| formula | symmetry | functional | remark | result |
|---|---|---|---|---|
| FrRb$_{2}$SbTe$_{4}$ | I$\bar{4}$2m | r2SCAN | - | volume of the conventional unit cell (16 atoms) 742.1 Å³ |
| WMo3SeTe7 | Pm | PBE+D3(BJ) | - | unit cell volume 283.8 Å³; number of atoms in the cell 12 |
| Cu$_{2}$Ga$_{2}$S$_{3}$Te | C2 | PBEsol | - | unit cell volume (16 atoms) 323.0 Å³ |
| Al$_{4}$CrMn$_{4}$Mo$_{4}$W$_{3}$ | P$\bar{4}$3m | r2SCAN | not the ground state; doubtful | volume of the conventional unit cell 238.7 Å³; number of atoms in the cell 16 |
| hafnium titanate (HfTiO$_{4}$) | P2/c | PET-OMat-S+D3(BJ) (machine-learned potential) | - | volume of the conventional unit cell 125.6 Å³; number of atoms in the cell 12 |
| Be$_{3}$O$_{4}$Zn | I$\bar{4}$2m | PBE | - | volume of the conventional unit cell (16 atoms) 130.7 Å³ |
| HgSeTeZn | P3m1 | Stillinger-Weber (force field) | - | volume of the unit cell 333.4 Å³; number of atoms in the cell 12; volume per atom 27.78 Å³ |
| manganese germanium diphosphide chalcopyrite | - | AM05 | - | cell volume V 309.4 Å³; number of formula units Z 4 |
| LuO$_{8}$ScV$_{2}$ | I$\bar{4}$ | HSE06 | - | unit-cell volume (24 atoms) 261.0 Å³ |
| A15 GaNb$_{3}$ | Pm$\bar{3}$n | MACE-MPA-0 (machine-learned potential) | - | unit cell volume 138.3 Å³; number of formula units Z 2; volume per atom 17.29 Å³ |
| germanium carbide (GeC) | P4$_{2}$/mnm | PET-OMat-S (machine-learned potential) | - | cell volume V (8 atoms) 102.4 Å³ |
| BaCu$_{2}$O$_{2}$ | I4$_{1}$/amd | PBE | - | volume of the unit cell 340.7 Å³; number of formula units Z 4 |